First-principles data

crystal & symmetry & method & magnetic moment per atom [Bohr magnetons per atom] \\
\hline
tetragonal ordered BeTe0.5Se0.5 & P-4m2 & HSEsol & 0.0 \\